Computed values

With PET-OMAD-S (machine-learned potential), we obtain for TiSiC2 (R3m) a unit-cell volume (hexagonal axes) of 139.7 Å³ and a number of formula units Z of 3.

With r2SCAN+rVV10, we obtain for CuMgHgAlSe4 (I-4) a unit cell volume (Z = 2) of 387.2 Å³ and a volume per atom of 24.20 Å³.

Calculations on Al4C2TeSe (R3m) with PBEsol yield a volume of the conventional unit cell (hexagonal axes) of 848.1 Å³, a number of formula units Z of 6 and a volume per atom of 17.67 Å³.

With SevenNet-l3i5 (machine-learned potential), we obtain for CaZrNbVO8 (I-4m2) a volume of the conventional unit cell (24 atoms) of 331.1 Å³.

Calculations on SrGa2S4 (Cccm) with PET-OMat-S (machine-learned potential) yield a unit cell volume (28 atoms) of 684.5 Å³ and a volume per atom of 24.45 Å³.

With sX-LDA, we obtain for YSc2InN4 (Cmmm) a unit cell volume (Z = 2) of 194.1 Å³.

Calculations on BaNiF6 (R-3m) with r2SCANh yield a conventional cell volume (hexagonal axes, Z = 3) of 320.1 Å³ and a volume per atom of 13.34 Å³.

With PBEsol, we obtain for AgCuIn2Se4 (Fmm2) a volume of the conventional unit cell (Z = 4) of 841.8 Å³.

With PBE, we obtain for MnNi6Ge4Si2 (P6/mmm) a unit cell volume (13 atoms) of 167.7 Å³.

With r2SCAN, we obtain for VFe2Al5 (I4/mmm) a unit cell volume (16 atoms) of 217.4 Å³.

With r2SCAN+rVV10, we obtain for CrB (Cmcm) a cell volume of 65.38 Å³ and a number of atoms in the cell of 8.

With r2SCAN+rVV10, we obtain for Ho3TlS (Pnma) a cell volume (Z = 4) of 502.0 Å³.

With LDA, we obtain for TePI (P3m1) a unit-cell volume (3 atoms) of 85.23 Å³.

With PBEsol, we obtain for CsRb2In9 (I-4m2) a volume of the conventional unit cell (Z = 2) of 826.1 Å³.

With r2SCAN, we obtain for Sr4PbSe5 (I4/m) a conventional cell volume (20 atoms) of 612.6 Å³.

With PET-MAD-S 1.6 (machine-learned potential), we obtain for α-PbO2-type TiO2 a unit cell volume of 122.7 Å³ and a number of formula units Z of 4.

Calculations on Mg3PtAl3Ge2 (P-62m) with r2SCAN+rVV10 yield a volume of the conventional unit cell (9 atoms) of 156.4 Å³.

With r2SCAN+SOC, we obtain for La4Al3Ga (C2/m) a conventional cell volume of 420.0 Å³, a number of formula units Z of 2 and a volume per atom of 26.25 Å³.

With r2SCAN, we obtain for Fe2Rh6Al3Ga (I4mm) a cell volume of 319.5 Å³, a number of formula units Z of 2 and a volume per atom of 13.31 Å³.

With r2SCAN, we obtain for SrDy3Mn4Si4 (P4mm) a unit cell volume of 243.2 Å³ and a number of formula units Z of 1.

With PET-OMAD-S (machine-learned potential), we obtain for TaNbSe3 (P21/m) a cell volume V (10 atoms) of 195.6 Å³ and a volume per atom of 19.56 Å³.

With r2SCAN, we obtain for Li2YLuS4 (I-4m2) a conventional cell volume (16 atoms) of 320.7 Å³.

With PBEsol, we obtain for Heusler Co2FeGa a unit-cell volume (16 atoms) of 179.0 Å³.

With PBEsol, we obtain for Ga2Al8P4Sb5As (C2) a cell volume of 990.6 Å³ and a number of formula units Z of 2.

With r2SCAN, we obtain for Cr2Te3 (P-31c) a volume of the conventional unit cell of 515.4 Å³ and a number of atoms in the cell of 20.

Calculations on Nb2Si (I4/mcm) with r2SCAN yield a volume of the conventional unit cell (Z = 4) of 195.6 Å³ and a volume per atom of 16.30 Å³.

Calculations on Si5Ge3 (P1) with HSE06 yield a unit-cell volume of 153.0 Å³, a number of formula units Z of 1 and a volume per atom of 19.13 Å³.

With r2SCAN+SOC, we obtain for KAg2YCl6 (R-3) a unit-cell volume (hexagonal axes) of 898.9 Å³ and a number of atoms in the cell of 30.

With CAM-B3LYP, we obtain for Na2MgCoF6 (R3) a cell volume V (hexagonal axes, Z = 3) of 350.9 Å³.

With r2SCAN, we obtain for Ba(IO3)2 (Cm) a cell volume V (18 atoms) of 354.8 Å³.

With WC, we obtain for Zr2Zn3Ge (Pmm2) a unit cell volume (6 atoms) of 99.48 Å³.

Calculations on VSn2Se6 (P-31m) with LDA (remark: not the ground state; doubtful) yield a unit cell volume of 203.7 Å³ and a number of formula units Z of 1.